Formula  Symmetry  Case  Method  Remark  Result
Cu<sub>3</sub>GeO<sub>4</sub>  -  (010) surface slab, ≈11-Å-thick layer with the outermost O substituted by Se, indices in the ordered crystal's lattice basis  DFT-HSE06  -  calculated band gap 0.00 eV
Mn<sub>2</sub>Ir  No. 63  -  DFT-r2SCAN  -  elastic tensor component C<sub>44</sub> 122 GPa; elastic tensor component C<sub>55</sub> 146 GPa; elastic tensor component C<sub>66</sub> 144 GPa
Cd<sub>5</sub>HgSbSe<sub>5</sub>  No. 146  two widely spaced dopants  DFT-r2SCAN  -  unit-cell edge length a 7.581 angstrom; lattice constant c 43.27 angstrom; shortest Sb–Sb distance 8.435 angstrom
A-site-ordered perovskite YCu<sub>3</sub>Mn<sub>4</sub>O<sub>12</sub>  -  -  DFT-HSE06  -  calculated E<sub>g</sub> (one spin channel) 3.34 eV
ZrNb2C2  Immm  -  DFT-r2SCAN  -  root mean square displacement (RMSD) of Zr along the crystallographic a axis at 298 K 0.050 angstrom; root-mean-square displacement of zirconium atoms along b at 298 K 0.078 angstrom; u<sub>rms</sub>,∥c(Zr, 298 K) 0.050 angstrom; root mean square displacement (RMSD) of Nb along the crystallographic a axis at 298 K 0.049 angstrom; root-mean-square displacement of niobium atoms along b at 298 K 0.048 angstrom; u<sub>rms</sub>,∥c(Nb, 298 K) 0.054 angstrom
sulvanite-type copper tantalum selenide  -  -  HSEsol  -  static relative permittivity 6.2
ScAlSi<sub>2</sub>  No. 164  -  DFT-HSE06  -  mean atomic volume 17.7 Å^3/atom
Rb<sub>5</sub>Au<sub>3</sub>O<sub>2</sub>(100) surface  No. 55  film 11.0 angstroms in thickness  DFT-HSE06  -  calculated band gap 1.66 eV
Lu<sub>8</sub>Si<sub>4</sub>O<sub>19</sub>(O<sub>2</sub>)  No. 1  -  DD-r2SCANH with spin-orbit coupling  -  calculated band gap 7.69 eV
Ca<sub>2</sub>PtAu<sub>3</sub>Sn<sub>4</sub>  No. 115  -  DFT-r2SCAN  -  mean Bader charge on calcium atoms 1.48 e; mean Bader charge on platinum atoms -1.13 e; mean Bader charge on gold atoms -1.09 e; mean Bader charge on tin atoms 0.36 e
CrAl  No. 129  -  PBEsol+DMFT  -  largest persistent d-electron local moment in the paramagnet 0.204 μ_B; max. instantaneous d moment 1.947 μ_B; effective mass enhancement 1.273
Ga<sub>2</sub>BP<sub>3</sub>(11-20) surface  No. 156  film 7.3 angstroms in thickness  TM  doubtful: it includes the strain energy of another functional's geometry  surface energy σ 0.69 J/m^2